First-principles data

Within r2SCAN+rVV10, CsPSe3 (space group C2/c) is found to have a theoretical VBM–CBM gap of 1.1 eV.

Within r2SCAN+rVV10, BeHfN2 (space group I-42d) is found to have a volumetric mass density of 9.03 g/cm^3 and a cohesive energy (E_coh) of 6.34 eV per atom.

ScSI (space group Pmmn) was studied in r2SCAN+D4, where its formation energy equals -1.9 eV per atom.

CoNiSi4 (space group P4/mmm) was studied in PBEsol, where its intrinsic (phonon-limited) resistivity along the easy transport direction at 300 K equals 6.58 μΩ cm, its resistivity anisotropy ρ_max/ρ_min equals 1.15, its phonon-limited electrical resistivity at 77 K from the Ziman formula equals 0.59 μΩ cm, its relative temperature coefficient of the electron-phonon resistivity, d(ln ρ)/dT, at 300 K equals 0.42 % per K, its Drude relaxation time at 300 K equals 22.1 fs and its PBEsol plasma energy equals 5.68 eV.

WVN2 (space group P63/mmc) (+3.6% uniaxial strain along [11-20]) was studied in PBE, where its lattice parameter a equals 2.809 angstrom, its lattice constant c equals 11.08 angstrom, its volumetric mass density equals 11.30 g/cm^3, its mean nearest-neighbour distance equals 2.100 angstrom, its minimum first-shell coordination distance d_min of N equals 2.070 angstrom and its maximum first-shell bond length around nitrogen equals 2.205 angstrom.

Within PBEsol, Li5NCl2 (space group R-3m) (+1.5% uniaxial strain along [1-100], other dimensions held) is found to have a static εr of 11.

Rb2NbVO6 (space group Pmc21) was studied in r2SCAN, where its volumetric mass density equals 3.80 g/cm^3, its decomposition energy (negative if stable) equals 58 meV atom⁻¹ and its cohesive energy (E_coh) equals 5.54 eV per atom.

rock-salt BaS (space group Fm-3m) was studied in PBEsol, where its Voigt–Reuss–Hill shear modulus equals 26.08 GPa, its Hill-averaged Young's modulus equals 65.97 GPa, its C11 equals 104.8 GPa, its C12 equals 17.60 GPa, its C44 equals 18.24 GPa and its Poisson's ratio from the Hill-averaged bulk and shear moduli equals 0.265.

CdHg3S4 (space group P-43m) was studied in PBEsol, where its Voigt–Reuss–Hill shear modulus equals 16.05 GPa, its Hill-averaged Young's modulus equals 44.23 GPa, its highest Gamma-point phonon wavenumber of the calculated cell equals 278.1 cm⁻¹, its E_mix (ref. HgS and CdS, both F-43m) equals 3.011 meV atom⁻¹, its Poisson's ratio from the Hill-averaged bulk and shear moduli equals 0.378 and its polycrystalline longitudinal elastic wave velocity vl equals 3.447 km s⁻¹.

Within r2SCAN, Ni4Sn3Sb3As6 (space group R3) (no spin) is found to have a volumetric mass density of 7.03 g/cm^3, a cohesive energy (E_coh) of 3.50 eV per atom and a DOS at EF of 0.36 per eV per atom.

Within PBEsol, La3CuCl3 (space group Pm-3m) is found to have an electron-phonon resistivity at 300 K of 122 μΩ cm.

CaLu2Po4 (space group P2/m) was studied in r2SCAN+rVV10, where its electron effective mass m* equals 0.35 m_e.

GaAlO3 (space group R3m) (-0.5% biaxial strain in the (0001) plane) was studied in r2SCAN+D3(BJ), where its cell volume per atom equals 10 Å^3/atom.

A 2D sheet of Sb2SeTe2 (space group R3m) (3 layers) was studied in PBE+D4, where its energy of cleavage equals 0.6 J m⁻².

Within r2SCAN+rVV10, SrMnSbAs (space group Imm2) is found to have a maximum local magnetic moment of 3.99 μ_B, a μ_0M_s of 0.00 T, a modulus of the electron spin polarization P(EF) of 0.0 % and an E(lowest non-FM order) − E(FM) of -402 meV per magnetic atom.

Experimentally, LiMnCrF6 (phase not stated) has a saturation moment per atom of 0.456 μB (4.2 K). LiMnCrF6 (space group R3) was studied in r2SCAN, where its maximum local magnetic moment equals 4.16 μ_B, its μ_0M_s equals 0.22 T and its E(lowest non-FM order) − E(FM) equals -15.3 meV per magnetic atom.